HSE06 hybrid DFT gives the (010) surface of InAl4Sb5 (Imm2) (ending in InSb over AlSb, from the bulk band edges) a surface ionization potential of 4.9 eV.

MS0 predicts that a sheet of WSTe has an ionization potential of 5.1 eV.